DFT results

When AlRh3Y2 (R-3m, no. 166) is calculated with r²SCAN, the Bader partial charge averaged over Y sites is 1.59 e, the Bader partial charge averaged over Rh sites is -1.60 e and the Bader partial charge averaged over Al sites is 1.63 e.
We ran Meep, on r²SCAN+rVV10 on rock-salt SbY (Fm-3m, no. 225) and found that its extinction ratio of the wire grid at 193 nm is 20.6 dB and its wire-grid polarizer transmittance at 193 nm is 28 %.